First-principles data

| crystal | theory | remark | electronic contribution to the film's out-of-plane dielectric constant |
|---|---|---|---|
| P-3m1 La2O3(0001) on Fm-3m Ni(111) | r²SCAN+rVV10 | this method missed its lab check | 4.42 |